Calculated properties

Compound	Symmetry	Case	Method	Remark	Result
Lu6PdIn2	P-62m	-	PBEsol	-	density of states within about 0.2 eV of the Fermi level 1.257 states/eV per atom
Al2FeTi4O	No. 164	-	r²SCAN	-	density of states within about 0.2 eV of the Fermi level 0.717 states/eV per atom; spin polarisation near the Fermi level 9.47 %; largest spin moment on one atom 2.037 μB
InCo2Ta	No. 225	using the TaRu2In cell parameters	PBEsol	-	density of states within about 0.2 eV of the Fermi level 0.304 states/eV per atom; mean Fermi velocity 3.696 10⁵ m/s; spin polarisation near the Fermi level 70.34 %; largest spin moment on one atom 1.086 μB
Re3Si	Fm-3m	-	r2SCAN+SOC	-	density of states within about 0.2 eV of the Fermi level 0.718 states/eV per atom
AlLu	No. 221	-	vdW-DF-C09	-	density of states within about 0.2 eV of the Fermi level 0.393 states/eV per atom; mean Fermi velocity 6.459 10⁵ m/s; shear modulus (Hill average) 39.86 GPa; Young's modulus (Hill average) 101.4 GPa; elastic constant C11 90.65 GPa; elastic constant C12 65.73 GPa
Mo3V5	No. 123	-	PBEsol	-	density of states within about 0.2 eV of the Fermi level 1.018 states/eV per atom
MnCr2SnSe6	R3	-	PBEsol	-	density of states within about 0.2 eV of the Fermi level 0.346 states/eV per atom; spin polarisation near the Fermi level 61.48 %; largest spin moment on one atom 3.326 μB
Sc3As2S	Immm	-3% biaxial strain in the (100) plane, other dimensions held	rSCAN	doubtful: the average over energy may be far from the value at the Fermi level itself, and can even change the other way	density of states within about 0.2 eV of the Fermi level 0.274 states/eV per atom
CuAsSe4	No. 12	+5.4% shear deformation between [100] and [010]	HSE06	-	density of states within about 0.2 eV of the Fermi level 0.425 states/eV per atom
HfCo2Si2	No. 139	ε_[110] = +2%, uniaxial	HSE06	-	density of states within about 0.2 eV of the Fermi level 0.290 states/eV per atom
MgZrNi	P-62m	-	MS0	-	density of states within about 0.2 eV of the Fermi level 0.830 states/eV per atom
Ru5GeSi4	No. 123	-	WC	doubtful: the k-mesh, or the interpolation on it, may be too coarse	density of states within about 0.2 eV of the Fermi level 0.105 states/eV per atom
TiIr2	Fd-3m	-	LDA	-	density of states within about 0.2 eV of the Fermi level 1.260 states/eV per atom
omega-Mo	-	-	r²SCAN	-	density of states within about 0.2 eV of the Fermi level 1.272 states/eV per atom; mean Fermi velocity 4.228 10⁵ m/s
HfZrCo2Pd2Zn2	P-4m2	-	TM	-	density of states within about 0.2 eV of the Fermi level 0.626 states/eV per atom
Ti3Cr2	R-3m	-	PBEsol	-	density of states within about 0.2 eV of the Fermi level 1.025 states/eV per atom; shear modulus (Hill average) 64.86 GPa; Young's modulus (Hill average) 171.4 GPa; elastic constant C11 248.9 GPa; elastic constant C12 129.6 GPa; elastic constant C13 105.2 GPa
V6B3C	Amm2	-	r2SCAN+SOC	-	density of states within about 0.2 eV of the Fermi level 0.295 states/eV per atom
In4AsSb3	No. 156	-	vdW-DF-cx	-	density of states within about 0.2 eV of the Fermi level 0.046 states/eV per atom
La3BiSe2	P-3m1	+1.5% biaxial strain in the (0001) plane	BEEF-vdW	-	density of states within about 0.2 eV of the Fermi level 0.644 states/eV per atom; energy relative to the unstrained cell 3.124 meV/atom; mean in-plane stress, positive in tension 1.083 GPa
Nb2ReS2Se4	No. 156	-	rVV10	-	density of states within about 0.2 eV of the Fermi level 0.772 states/eV per atom; spin polarisation near the Fermi level 26.24 %; shear modulus (Hill average) 19.10 GPa; Young's modulus (Hill average) 49.97 GPa; elastic constant C11 91.74 GPa; elastic constant C12 45.85 GPa
LaYCo	Immm	+0.8% uniaxial strain along [100]	mTASK	-	density of states within about 0.2 eV of the Fermi level 0.691 states/eV per atom
AlMoB MAB phase	-	-	vdW-DF2	-	density of states within about 0.2 eV of the Fermi level 0.234 states/eV per atom
In2TiY2	No. 71	-	HSE06	-	density of states within about 0.2 eV of the Fermi level 0.282 states/eV per atom; spin polarisation near the Fermi level 12.87 %; largest spin moment on one atom 1.481 μB
ZnIr2Sc2	No. 71	-	AM05	-	density of states within about 0.2 eV of the Fermi level 0.530 states/eV per atom
Ti2SiSbTe2	No. 115	-	r2SCAN+rVV10	-	density of states within about 0.2 eV of the Fermi level 0.354 states/eV per atom
LaSb	No. 194	-	HSE06	-	density of states within about 0.2 eV of the Fermi level 0.105 states/eV per atom
1T-TiSe2	-	pressure: 4 GPa, input cell: octahedrally coordinated 1T	LDA	-	density of states within about 0.2 eV of the Fermi level 0.337 states/eV per atom; mean Fermi velocity 4.180 10⁵ m/s
Au3In2	P-3m1	+0.8% biaxial strain in the (10-10) plane	HSE06	-	density of states within about 0.2 eV of the Fermi level 0.225 states/eV per atom; energy relative to the unstrained cell -0.013 meV/atom; mean in-plane stress, positive in tension -0.079 GPa
La2AsBi	P4/mmm	on the lattice of Y2AsBi	MS2	-	density of states within about 0.2 eV of the Fermi level 0.125 states/eV per atom
Sn5Pb2Si3	Imm2	+1% biaxial strain in the (001) plane, other dimensions held	r²SCAN	-	density of states within about 0.2 eV of the Fermi level 0.152 states/eV per atom
Nb4C2SiSn	P-6m2	-	r2SCAN-L	-	density of states within about 0.2 eV of the Fermi level 0.501 states/eV per atom
Au2CaSi2	No. 139	-	HSE06	-	density of states within about 0.2 eV of the Fermi level 0.223 states/eV per atom